Formula; Space group; Theory; Spectral reflectance R(λ) at 450 nm [%]; Spectral reflectance R(λ) at 550 nm [%]; Spectral reflectance R(λ) at 633 nm [%]; Spectral reflectance R(λ) at 650 nm [%]
TbNi4B; P6/mmm; r²SCAN; 57; 62; 63; 62
Ti6CP2; P-62m; r²SCAN; 41; 59; 62; 61
Ca3Pd4Al7; C2/m; r²SCAN; 61; 65; 67; 67
Sc2HfZn6; P6/mmm; r²SCAN; 40; 47; 55; 56
NiRh4ZnGa2; P4/mmm; r²SCAN; 54; 57; 59; 58
Ti3Rh2Au3; P-62m; r²SCAN; 52; 53; 52; 53
Ba2SrGe2; C2/c; r²SCAN; 49; 41; 40; 40
Nb3Ru; Cmcm; r²SCAN; 62; 67; 68; 69
Ti3C; Immm; r²SCAN; 45; 47; 48; 48
Cu3AuIn; Imma; r²SCAN; 55; 66; 69; 71
ordered W0.8125Mo0.1875; Amm2; r²SCAN; 52; 57; 55; 55
Mg4NiCu3; P4/mmm; r²SCAN; 75; 75; 69; 68
AgSn; Cmcm; r²SCAN; 73; 75; 75; 76
Mg2AlB6; Pbam; r²SCAN; 29; 60; 60; 59
Ti3SnB; P6_3/mmc; r²SCAN; 51; 39; 45; 46
Y3Mg3CuGaAl; P-6; r²SCAN; 54; 64; 60; 60
CaAg7Zn5; Imm2; r²SCAN; 76; 79; 82; 82
Cu8ZnIn2; Immm; r²SCAN; 54; 71; 84; 86
Ba2Ga2Al; C2/m; r²SCAN; 55; 54; 51; 51
Pt2RhGe; P4/mmm; r²SCAN; 62; 65; 62; 61
Sc3Ni4P4; Immm; r²SCAN; 46; 49; 50; 49
YScS; P3m1; r²SCAN; 39; 40; 40; 39
MgIn5Se8; F-43m; r²SCAN+rVV10; 28; 23; 20; 19
Y2Pt4In3Sn; P-4m2; r²SCAN; 46; 47; 55; 57
Ca2IrC; P4/mmm; r²SCAN; 31; 37; 37; 35
NiPdCuAl; F-43m; r²SCAN; 52; 58; 55; 56
Ti4AlPN2; P-6m2; r²SCAN; 55; 54; 52; 51
Ba2Ga5Ge; Cmcm; r²SCAN; 55; 52; 53; 53
Sc3Ni2RhSn3; P-62m; r²SCAN; 46; 53; 51; 51
Nb6VRu5; Cmmm; r²SCAN; 59; 61; 61; 61
PdAgSb4; P2_1/c; r²SCAN; 66; 63; 63; 63
Y2Ru3Ge; R-3m; r²SCAN; 53; 57; 63; 64